Computed values

Compound & Symmetry & lab value & Method & Result \\
\hline
A15 iron (Fe) & - & Fe (bcc, Im-3m): cohesive energy = 4.2 eV per atom; Fe (α, Im-3m): Sommerfeld coefficient = 5.02 mJ/(mol K²) (low-temperature heat capacity); Fe (α, bcc, Im-3m): density = 7.87 g/cm³ (298 K) & r2SCAN meta-GGA & energy above hull 81 meV/atom; cohesive energy 4.58 eV/atom; states at Fermi level 0.85 per eV per atom; unenhanced Sommerfeld coefficient 2.00 mJ/(mol K²); density 7.72 g/cm³ \\
ZnPt$_2$Rh & No. 65 & - & PBEsol+DMFT & electronic heat capacity coefficient γ 7.640 mJ/(mol K²) \\
Ir$_4$Nb$_3$Ti & No. 123 & - & r2SCAN meta-GGA & energy above hull 5 meV/atom; cohesive energy 7.25 eV/atom; states at Fermi level 0.69 per eV per atom; unenhanced Sommerfeld coefficient 13.04 mJ/(mol K²); density 14.57 g/cm³; formation energy with spin-orbit coupling -0.681 eV/atom \\
AlNi$_2$Sr & No. 166 & - & PBEsol+DMFT & electronic heat capacity coefficient γ 6.656 mJ/(mol K²) \\